DFT results

- monoclinic Zr2Sc2YN5 in C2/m: r2SCAN with the coupling to phonons Sommerfeld coefficient γ in r2SCAN, with any correction for spin-orbit coupling 6.65 mJ/(mol K²)
- orthorhombic InNi2Tb2 in Cmmm: r2SCAN with the coupling to phonons Sommerfeld coefficient γ in r2SCAN, with any correction for spin-orbit coupling 8.19 mJ/(mol K²)
- tetragonal Nb5Si3 in I4/mcm: r2SCAN with the coupling to phonons Sommerfeld coefficient γ in r2SCAN, with any correction for spin-orbit coupling 13.67 mJ/(mol K²)
- cubic TcMo7 in Im-3m, spin-orbit: if heavy: r2SCAN with the coupling to phonons Sommerfeld coefficient γ in r2SCAN, with any correction for spin-orbit coupling 29.90 mJ/(mol K²)
- Nb4CN2 in I4/mmm, spin-orbit: if heavy: r2SCAN with the coupling to phonons Sommerfeld coefficient γ in r2SCAN, with any correction for spin-orbit coupling 13.74 mJ/(mol K²)